DFT results

lutetium molybdate (Lu$_2$Mo$_3$O$_{12}$) (space group #60), O vacancy (VO), Wyckoff 8d, x = 0.24, y = 0.32, z = 0.48 by r2SCAN with HSE06 band edges -> number of unpaired spins in charge state +2 0.00, number of unpaired spins in charge state +1 1, number of unpaired spins in charge state 0 0.00
CsKGa2Pb2 (space group P4mm) by AM05 -> N(E) within ~0.4 eV of E$_F$ 0.324 states/eV per atom
Sr$_2$CaBiO$_6$ (space group #12) by r2SCAN meta-GGA -> D(E$_F$) 0.56 per eV per atom
CuMn$_2$O$_5$ (space group #15) by r2SCAN+U -> magnetization M 0.62 Bohr magnetons per atom
BaUTe$_6$ (space group #14) by r2SCAN+rVV10 -> modulus of the U atomic spin moment with SO coupling 2.01 Bohr magnetons
Fe$_7$Co (space group #123) by r2SCAN meta-GGA -> shortest Fe–Co bond length 2.45 Å, shortest Fe–Fe bond length 2.45 Å
Bi$_4$Ge$_{0.2}$Sn$_{0.8}$Te$_7$ (space group #164), configurationally random alloy by HSE06 hybrid DFT -> theoretical bandgap 0.83 eV
beta-gallium nitride, +2.4% (110) biaxial strain, out-of-plane dimension fixed by PBEsol+D3(BJ) -> static dielectric constant κ 11.1 [lab value: unstrained GaN (zincblende, F-43m): static permittivity 9.4 (300 K)]
Ca$_3$Ni$_7$B$_2$ (space group #166) by r2SCAN + SOC (remark: The undoped crystal's own electrons and holes change the coefficient by 10 μV/K or more up to 10²¹ per cm³ at 300 K, up to 10²¹ at 600 K and up to 10²¹ at 900 K, and the second set's often at heavier doping and lower temperature too. Those values, of which some even have their sign reversed, hang on the overlap, and on giving electrons and holes the same relaxation time. r2SCAN can close a real gap. HSE06 gives these bands no gap) -> undoped Seebeck coefficient at 300 K -20 μV K⁻¹, undoped Seebeck coefficient at 600 K -24 μV K⁻¹, undoped Seebeck coefficient at 900 K -20 μV K⁻¹
Zn(OH)2 (space group P212121) by r2SCAN meta-GGA -> E$_{hull}$ 1 meV atom⁻¹, cohesive energy (E$_{coh}$) 3.65 eV atom⁻¹, density 3.18 g/cc [lab value: density 3.053 g/cm³ (ε)]
silicon diselenide (SiSe$_2$) (space group #14), Se-on-Si antisite (SeSi), 4e site (0.12, 0.06, 0.12) by r2SCAN+rVV10 with HSE06 band edges (remark: further charges may be stable) -> emission FWHM at 300 K for hole capture in charge state -1 0.47 eV
CaCoNiP2 (space group I-4m2) by r2SCAN meta-GGA -> shear modulus 96.2 GPa, Young modulus 228 GPa, Poisson's coefficient ν 0.19, density 5.19 g/cc, B 121 GPa, Ranganathan–Ostoja-Starzewski anisotropy index 0.12
Cu$_2$Au$_8$Sn (space group #12), Mössbauer hyperfine parameters of 119Sn by r2SCAN meta-GGA -> Sn isomer shift δ (vs. CaSnO$_3$ or SnO$_2$) 2.23 mm/s, Sn quadrupole splitting 0.64 mm/s, EFG V$_{zz}$ (Sn) -7.73 ×10²¹ V/m², EFG asymmetry parameter η at the Sn site 0.10
WMoTe$_2$Se$_2$ (space group #187), N atom occupying a Te lattice site (NTe), optimal growth conditions for forming the defect by r2SCAN+rVV10 with HSE06 band edges -> formation energy in the 0 charge state with the Fermi level at the valence band maximum 1.28 eV, formation energy in the -1 charge state with the Fermi level at the valence band maximum 1.81 eV
CuNiCo4 (space group F-43m), on the lattice of TiNiCo4 by DFT-LDA -> N(E) within ~0.2 eV of E$_F$ 1.624 states/eV per atom, DOS spin polarization near E$_F$ -73.07 %, maximum local spin moment 1.671 Bohr magnetons
Na2BiPuSe4 (space group P2/m) by r2SCAN+rVV10 -> site-projected magnetic moment of Pu 4.82 Bohr magnetons